When ordered LiTa0.5Nb0.5O3 (#146) is calculated with r2SCAN, the highest linear electro-optical (Pockels) coefficient is 26.8 pm/V, the largest product of the cubed refractive index and the Pockels coefficient is 275 pm/V and the maximum electro-optic figure of merit n³r/ε (ε along the field) is 9.51 pm/V.

We ran r²SCAN and r²SCAN+U on CoInO6Te (#149) and found that its highest linear electro-optical (Pockels) coefficient is 1.05 pm/V, its largest product of the cubed refractive index and the Pockels coefficient is 13.0 pm/V and its maximum electro-optic figure of merit n³r/ε (ε along the field) is 1.22 pm/V.